DFT results

compound, case, theory, remark, "r2SCAN+U Boltzmann-transport lattice thermal conductivity κ_lat at 300 K, averaged over x, y and z, with the mass of one element artificially changed [W/m-K]", "largest eigenvalue of the κl tensor at 300 K (Peierls–Boltzmann equation, r2SCAN+U, mass of one species rescaled) [W/m-K]", smallest principal value of the lattice thermal conductivity tensor at 300 K from the Boltzmann transport equation with r²SCAN+U and a modified mass for one element [W/m-K], ratio of highest to lowest directional lattice thermal conductivity at 300 K from the Boltzmann transport equation with r2SCAN+U and a modified atomic mass for one element, "average κL without isotope scattering at 300 K (r2SCAN+U BTE, one element's mass changed) [W/m-K]", r²SCAN+U phonon BTE thermal conductivity in the a direction at 300 K with a modified mass for one atomic species [W/m-K]
double perovskite La2NiO6Ti, "temperature: 300, grain: 50, mass of: La, mass: 88.9", "Boltzmann equation in r2SCAN+U, with La's mass set to 88.9", without scattering by spins, 4.48, 4.83, 4.05, 1.19, 4.49, 4.82